Q: What does DFT (r2SCAN) give for Na3AmF8 (space group I4/mmm)?
A: The bulk elastic modulus is 50 GPa.

Task: estimate the DFT (r2SCAN) result for ordered Zr0.5Ti0.5W2 (space group F-43m, no. 216).
Answer: bulk elastic modulus 224 GPa